Computed values

LaPt₂Sn₂ (space group C2/m); r²SCAN; atomic volume 23.3 Å³/atom